First-principles data

With DFT-r2SCAN, we obtain for Sr2ZnSiS5 (P21/c) a unit cell volume (36 atoms) of 866.2 Å³ and a volume per atom of 24.06 Å³. With DFT-r2SCAN, we obtain for Y3HfFe8 (R3m) a unit cell volume (hexagonal axes) of 576.0 Å³, a number of atoms in the cell of 36 and a volume per atom of 16.00 Å³. With DFT-r2SCAN, we obtain for BaTiO3 (P4/mbm) a conventional cell volume (20 atoms) of 259.6 Å³ and a volume per atom of 12.98 Å³. Calculations on FrRbK2Br2Cl2 (P2/m) with DFT-HSE06 yield a conventional cell volume of 315.4 Å³, a number of formula units Z of 1 and a volume per atom of 39.42 Å³. With PET-OMat-S (machine-learned potential), we obtain for VRuSi (P31m) (remark: doubtful) a unit cell volume of 123.1 Å³ and a number of formula units Z of 3. With PET-OMat-S (machine-learned potential), we obtain for CaCo2P2 (I4/mmm) a volume of the conventional unit cell (Z = 2) of 141.8 Å³ and a volume per atom of 14.18 Å³. With DFT-PBEsol, we obtain for CoAu2CuIn2 (P3m1) a unit-cell volume of 96.91 Å³ and a number of formula units Z of 1. Calculations on YNiCu (P-6m2) with DFT-r2SCAN yield a volume of the conventional unit cell (Z = 1) of 52.85 Å³. Calculations on Zr2Ga2Al (Fdd2) with DFT-r2SCAN yield a volume of the conventional unit cell of 723.2 Å³ and a number of atoms in the cell of 40. With DFT-r2SCAN, we obtain for monoclinic NaOH (P21/m) (remark: doubtful) a unit cell volume of 62.68 Å³ and a number of formula units Z of 2. Calculations on Mg4Se2I3Br (Cm) with r²SCAN+D3(BJ) yield a unit cell volume of 545.6 Å³, a number of formula units Z of 2 and a volume per atom of 27.28 Å³. With PET-OMat-S (machine-learned potential), we obtain for La2MnIr2 (C2/m) a unit-cell volume (10 atoms) of 222.0 Å³ and a volume per atom of 22.20 Å³. With DFT-r2SCAN, we obtain for Mn3Ga (I4/mmm) a unit cell volume (8 atoms) of 115.2 Å³. With DFT-HSE06, we obtain for Ti4InC2O (P-6m2) a volume of the unit cell of 98.01 Å³, a number of formula units Z of 1 and a volume per atom of 12.25 Å³. With r²SCANh, we obtain for LiBeB3N4 (R3m) a volume of the unit cell (hexagonal axes, Z = 3) of 238.1 Å³ and a volume per atom of 8.820 Å³. Calculations on AlNbC (R3m) with PET-MAD-S 1.6 (machine-learned potential) yield a volume of the conventional unit cell (hexagonal axes, 9 atoms) of 114.1 Å³.